DFT results

## Ag3VSe3S in R3m, S on Se's site, in the growth that favours it most
r²SCAN+rVV10 with HSE06 band edges results
formation energy with Fermi level in mid gap: 0.26 eV

## wurtzite AlN in P63mc, Al vacancy, in the growth that favours it most
r²SCAN with HSE06 band edges results
formation energy with Fermi level in mid gap: 6.41 eV

## Pr₂MoB₂O₉ in P-1, interstitial H, defect formation energy minimized over growth conditions
r²SCAN with HSE06 band edges results
remark: further charges may be stable
formation energy with Fermi level in mid gap: 0.14 eV

## MgSiAsP in I212121, O on As's site, in the growth that favours it most
r²SCAN with HSE06 band edges results
formation energy with Fermi level in mid gap: 2.23 eV

## rhombohedral Bi₂Se₃, N-on-Se substitution, growth environment most conducive to this defect, lattice site 6c (0, 0, 0.21)
r²SCAN+rVV10 with HSE06 band edges results
remark: further charges may be stable
formation energy with Fermi level in mid gap: 3.02 eV

## Li₅La₅Si₄N₁₂ in P-4b2, vacant N site, 8i, frac. coords. 0.03 0.33 0.81, growth conditions minimizing the defect's E_form
r²SCAN with HSE06 band edges results
formation energy with Fermi level in mid gap: 0.50 eV

## K2HfH6 in P-62m, Hf on K's site, in equilibrium with the phases into which the crystal would decompose
r²SCAN with HSE06 band edges results
formation energy with Fermi level in mid gap: 1.95 eV

## Y₂O₂Te in I4/mmm, Cl-on-O substitution, defect formation energy minimized over growth conditions
r²SCAN with HSE06 band edges results
formation energy with Fermi level in mid gap: 1.21 eV

## CuInSeS in Cc, F-on-Se substitution, defect formation energy minimized over growth conditions
r²SCAN with HSE06 band edges results
formation energy with Fermi level in mid gap: 0.95 eV

## Na₃BP₂ in P2₁/c, Ni-on-Na substitution, Wyckoff site 4e at 0.26, 0.71, 0.18, growth conditions giving the lowest defect formation energy
r²SCAN with HSE06 band edges results
formation energy with Fermi level in mid gap: 1.98 eV

## MgCdTe₂ in P-4m2, vacant Te site, defect formation energy minimized over growth conditions
r²SCAN+rVV10 with HSE06 band edges results
remark: further charges may be stable
formation energy with Fermi level in mid gap: 2.12 eV

## Mg₄TeSe₂S in P-4m2, F-on-Te substitution, defect formation energy minimized over growth conditions
r²SCAN+rVV10 with HSE06 band edges results
formation energy with Fermi level in mid gap: 0.97 eV